Computed values

Sr3Fe2O8 [R-3m] | hybrid DFT (HSE06) | theoretical VBM–CBM gap 1.71 eV
Ba-Ag-Zn compound Ba2Ag7Zn2 [C2/m] | DFT (r2SCAN) | occupation n_5p per Ba atom 6.0 | band center ε_5p − EF of occupied Ba states -14.22 eV | occupation n_4d per Ag atom 9.9 | band center ε_4d − EF of occupied Ag states -4.96 eV | occupation n_3d per Zn atom 10 | band center ε_3d − EF of occupied Zn states -7.59 eV